DFT results

MACE-MPA-0 (machine-learned potential) gives Ag2Ca3Ge in P4/mmm a unit cell volume of 151.0 Å³, a number of formula units Z of 1 and a volume per atom of 25.16 Å³.
PET-OMat-S (machine-learned potential) gives Hf2NbSi4Ta in Pmmm a volume of the conventional unit cell (8 atoms) of 134.6 Å³.